the study of adsorption in HSE06 (starting from r2SCAN's structures) predicts that the (11-20) rhombohedral ZnAlAsSe surface (No. 160) has an O adsorption energy (HSE06) of 0.26 eV, a S adsorption energy (HSE06) of 0.02 eV and a HSE06 adsorption energy of O relative to that of S of 0.24 eV.